tetragonal Hf4TiIn3 (P4/mmm, #123) was studied in r²SCAN, where its elastic constant (C11) equals 192 GPa, its elastic constant (C12) equals 45.7 GPa, its elastic constant (C13) equals 87.2 GPa, its elastic constant (C33) equals 142 GPa, its elastic constant (C44) equals 79.3 GPa and its elastic constant (C66) equals 20.0 GPa. Within r2SCAN+rVV10, tetragonal CaLa2GaN (P4/mmm, #123) is found to have an elastic constant (C11) of 143 GPa, an elastic constant (C12) of 36.6 GPa, an elastic constant (C13) of 34.2 GPa, an elastic constant (C33) of 121 GPa, an elastic constant (C44) of 44.8 GPa and an elastic constant (C66) of 41.5 GPa. monoclinic K2Cu(SO4)2·6H2O (P21/c, #14) was studied in r²SCAN, where its elastic constant (C11) equals 45.5 GPa, its elastic constant (C12) equals 19.7 GPa, its elastic constant (C13) equals 24.1 GPa, its elastic constant (C22) equals 40.8 GPa, its elastic constant (C23) equals 16.2 GPa and its elastic constant (C33) equals 39.9 GPa. Within r2SCAN+rVV10, trigonal TmAgP2Se6 (P-31c, #163) is found to have an elastic constant (C11) of 70.2 GPa, an elastic constant (C12) of 31.6 GPa, an elastic constant (C13) of 10.6 GPa, an elastic constant (C33) of 30.0 GPa, an elastic constant (C44) of 10.9 GPa and an elastic constant (C15) of -4.0 GPa. orthorhombic As2S5 (Fdd2, #43) was studied in r2SCAN+rVV10, where its elastic constant (C44) equals 2.3 GPa, its elastic constant (C55) equals 3.5 GPa and its elastic constant (C66) equals 16.6 GPa. Within r²SCAN, β-Ag8SnSe6 is found to have an elastic constant (C11) of 60.8 GPa, an elastic constant (C12) of 31.9 GPa, an elastic constant (C13) of 38.6 GPa, an elastic constant (C22) of 58.6 GPa, an elastic constant (C23) of 30.8 GPa and an elastic constant (C33) of 51.1 GPa. monoclinic Sr3Co2TaO9 (C2, #5) was studied in r2SCAN+U and HSE06, where its elastic constant (C11) equals 268 GPa, its elastic constant (C12) equals 81.9 GPa, its elastic constant (C13) equals 80.8 GPa, its elastic constant (C22) equals 265 GPa, its elastic constant (C23) equals 83.6 GPa and its elastic constant (C33) equals 280 GPa. CuC10O2N2H8S2 (P-1) was studied in r2SCAN+rVV10, where its elastic constant (C11) equals 16.7 GPa, its elastic constant (C12) equals 8.7 GPa, its elastic constant (C13) equals 12.1 GPa, its elastic constant (C22) equals 30.6 GPa, its elastic constant (C23) equals 10.1 GPa and its elastic constant (C33) equals 23.6 GPa. orthorhombic Cs3CrF7 (Pbam, #55) was studied in r2SCAN+U, where its elastic constant (C44) equals 16.5 GPa, its elastic constant (C55) equals 16.5 GPa and its elastic constant (C66) equals 8.6 GPa. rhombohedral GeSe (R3m, #160) was studied in r²SCAN, where its elastic constant (C11) equals 96.0 GPa, its elastic constant (C12) equals 27.7 GPa, its elastic constant (C13) equals 22.7 GPa, its elastic constant (C33) equals 22.8 GPa, its elastic constant (C44) equals 28.3 GPa and its elastic constant (C14) equals -18.5 GPa. monoclinic Rb2GeS3 (C2/m, #12) was studied in r2SCAN+rVV10, where its elastic constant (C44) equals 3.7 GPa, its elastic constant (C55) equals 12.3 GPa, its elastic constant (C66) equals 3.1 GPa, its elastic constant (C15) equals 6.1 GPa, its elastic constant (C25) equals -0.2 GPa and its elastic constant (C35) equals -1.1 GPa. trigonal Rh2In2Sn (P-3m1, #164) was studied in r²SCAN, where its elastic constant (C11) equals 206 GPa, its elastic constant (C12) equals 103 GPa, its elastic constant (C13) equals 92.8 GPa, its elastic constant (C33) equals 226 GPa, its elastic constant (C44) equals 55.4 GPa and its elastic constant (C14) equals -1.8 GPa. Within r²SCAN, monoclinic CrV2Te3Se (Cm, #8) is found to have an elastic constant (C46) of 7.9 GPa. Zr2FeRu (P4/mmm) was studied in r²SCAN, where its elastic constant (C11) equals 316 GPa, its elastic constant (C12) equals 85.6 GPa, its elastic constant (C13) equals 83.4 GPa, its elastic constant (C33) equals 309 GPa, its elastic constant (C44) equals 54.7 GPa and its elastic constant (C66) equals 60.2 GPa. Within r²SCAN, orthorhombic LaCo2Si (Cmcm, #63) is found to have an elastic constant (C11) of 174 GPa, an elastic constant (C12) of 85.0 GPa, an elastic constant (C13) of 48.9 GPa, an elastic constant (C22) of 143 GPa, an elastic constant (C23) of 82.7 GPa and an elastic constant (C33) of 184 GPa. Within r²SCAN, monoclinic Sc6SnGe2Se3 (C2/m, #12) is found to have an elastic constant (C46) of -13.2 GPa. Within r2SCAN+U+rVV10, monoclinic MnGa2Cl8 (Pc, #7) is found to have an elastic constant (C46) of -0.2 GPa. triclinic EuGeS3 (P-1, #2) was studied in r2SCAN+rVV10, where its elastic constant (C24) equals 6.1 GPa, its elastic constant (C25) equals 0.3 GPa, its elastic constant (C26) equals -6.7 GPa, its elastic constant (C34) equals 2.9 GPa, its elastic constant (C35) equals 7.5 GPa and its elastic constant (C36) equals -2.1 GPa. Ni5PtAl6 (Cmmm) was studied in r²SCAN, where its elastic constant (C44) equals 125 GPa, its elastic constant (C55) equals 126 GPa and its elastic constant (C66) equals 37.6 GPa. Within r²SCAN, orthorhombic CeNiC2 (Amm2, #38) is found to have an elastic constant (C44) of 116 GPa, an elastic constant (C55) of 80.5 GPa and an elastic constant (C66) of 74.0 GPa. tetragonal Zr4RhPd (P4/mmm, #123) was studied in r²SCAN, where its elastic constant (C11) equals 200 GPa, its elastic constant (C12) equals 108 GPa, its elastic constant (C13) equals 109 GPa, its elastic constant (C33) equals 164 GPa, its elastic constant (C44) equals 59.9 GPa and its elastic constant (C66) equals 49.2 GPa. Within r2SCAN+rVV10, monoclinic BiGaTe (Pm, #6) is found to have an elastic constant (C11) of 50.7 GPa, an elastic constant (C12) of 17.2 GPa, an elastic constant (C13) of 8.2 GPa, an elastic constant (C22) of 67.6 GPa, an elastic constant (C23) of 10.1 GPa and an elastic constant (C33) of 28.1 GPa. Within r²SCAN, monoclinic Ti3Fe5P4 (Pm, #6) is found to have an elastic constant (C46) of -2.6 GPa. rhombohedral Cu2Cr3SbS8 (R-3m, #166) was studied in r²SCAN, where its elastic constant (C11) equals 156 GPa, its elastic constant (C12) equals 59.9 GPa, its elastic constant (C13) equals 56.0 GPa, its elastic constant (C33) equals 180 GPa, its elastic constant (C44) equals 45.6 GPa and its elastic constant (C14) equals 7.6 GPa. Within r2SCAN+U and HSE06, MnSnGeO6 (P42nm) is found to have an elastic constant (C11) of 299 GPa, an elastic constant (C12) of 199 GPa, an elastic constant (C13) of 154 GPa, an elastic constant (C33) of 502 GPa, an elastic constant (C44) of 129 GPa and an elastic constant (C66) of 229 GPa. Within r²SCAN, orthorhombic SrZnO2 (Pna21, #33) is found to have an elastic constant (C11) of 118 GPa, an elastic constant (C12) of 87.7 GPa, an elastic constant (C13) of 71.3 GPa, an elastic constant (C22) of 106 GPa, an elastic constant (C23) of 84.9 GPa and an elastic constant (C33) of 110 GPa. LaPdAl3 (I4mm) was studied in r²SCAN, where its elastic constant (C11) equals 152 GPa, its elastic constant (C12) equals 44.7 GPa, its elastic constant (C13) equals 69.9 GPa, its elastic constant (C33) equals 144 GPa, its elastic constant (C44) equals 51.2 GPa and its elastic constant (C66) equals 47.3 GPa. In2Ga5Al (P-1) was studied in r²SCAN, where its elastic constant (C24) equals 0.8 GPa, its elastic constant (C25) equals -0.2 GPa, its elastic constant (C26) equals -3.4 GPa, its elastic constant (C34) equals -11.9 GPa, its elastic constant (C35) equals 10.9 GPa and its elastic constant (C36) equals -5.1 GPa. Within r²SCAN, CaZn2Al5 (Immm) is found to have an elastic constant (C11) of 95.6 GPa, an elastic constant (C12) of 52.4 GPa, an elastic constant (C13) of 41.7 GPa, an elastic constant (C22) of 137 GPa, an elastic constant (C23) of 64.5 GPa and an elastic constant (C33) of 107 GPa. Zr4Cu3Ga (Pmm2) was studied in r²SCAN, where its elastic constant (C44) equals 68.8 GPa, its elastic constant (C55) equals 10.5 GPa and its elastic constant (C66) equals 71.1 GPa. orthorhombic SrCaZnBi2 (Cmc21, #36) was studied in r2SCAN+rVV10 and r2SCAN, where its elastic constant (C11) equals 87.6 GPa, its elastic constant (C12) equals 33.1 GPa, its elastic constant (C13) equals 22.1 GPa, its elastic constant (C22) equals 70.7 GPa, its elastic constant (C23) equals 15.8 GPa and its elastic constant (C33) equals 54.2 GPa. monoclinic AlSeBr7 (Pc, #7) was studied in r2SCAN+rVV10, where its elastic constant (C11) equals 21.6 GPa, its elastic constant (C12) equals 5.9 GPa, its elastic constant (C13) equals 7.5 GPa, its elastic constant (C22) equals 22.4 GPa, its elastic constant (C23) equals 10.7 GPa and its elastic constant (C33) equals 13.4 GPa.